Compound & Space group & Functional & Remark & Result \\
\hline
alpha-oxygen (O) & - & HSE06+D3 & - & unit-cell volume (4 atoms) 75.44 Å³ \\
WTe3O12 & R-3 & r²SCAN+rVV10 & - & unit-cell volume (hexagonal axes, Z = 3) 555.4 Å³ \\
In3AsSb2 & P3m1, No. 156 & PET-OMAD-S (machine-learned potential) & - & unit-cell volume 194.6 Å³; number of formula units Z 1 \\
Ti3NbN4 & I4/mmm, No. 139 & HSE06 & - & unit-cell volume (16 atoms) 154.2 Å³ \\
FeIrNiGa & F-43m & PBEsol & - & unit-cell volume 201.0 Å³; number of atoms in the cell 16; volume per atom 12.56 Å³ \\
α-titanium(III) chloride & - & r²SCAN+D3(BJ) & doubtful: the run may have ended in a false, metastable or unconverged electronic or spin state & unit-cell volume (hexagonal axes) 538.2 Å³; number of formula units Z 6; volume per atom 22.42 Å³ \\
CaMgCu & I4mm, No. 107 & PET-OMat-S (machine-learned potential) & - & unit-cell volume (6 atoms) 134.6 Å³ \\
Cd7Pb & P4/mmm, No. 123 & r2SCAN & - & unit-cell volume (8 atoms) 185.5 Å³ \\
CdHg3S2Te2 & Amm2, No. 38 & PBEsol & - & unit-cell volume 473.6 Å³; number of formula units Z 2 \\
ZnSiAsP & I212121 & r2SCAN & - & unit-cell volume 322.4 Å³; number of atoms in the cell 16 \\
Si3H & P-3m1, No. 164 & LDA & - & unit-cell volume (8 atoms) 139.1 Å³ \\
CsCl-type ZnLa & Pm-3m, No. 221 & r2SCAN & - & unit-cell volume 52.94 Å³; number of atoms in the cell 2 \\